Calculated properties

| Compound | Symmetry | System | Functional | Result |
|---|---|---|---|---|
| trigonal SrGeTeO6 | P312 | neutral missing Sr atom (VSr), Sr-rich | r2SCAN | unrelaxed formation energy 13.26 eV; change of net moment 2 μB |
| gamma-brass Co2Zn11 | - | neutral missing Zn atom (VZn), site 8c at 0.4 0.4 0.4, Zn-rich | r2SCAN | unrelaxed formation energy 0.93 eV; change of net moment 1.4 μB |
| WP2 | Cmc21 | neutral P vacancy, site 4a at 0 0.43 0.88, P-rich | r2SCAN | unrelaxed formation energy 3.74 eV; change of net moment 0.0 μB |
| orthorhombic Sr3MgGeN4 | Pnna | neutral missing Sr atom (VSr), site 8e at 0.11 0.15 0.41, Sr-rich | r2SCAN | unrelaxed formation energy 6.24 eV |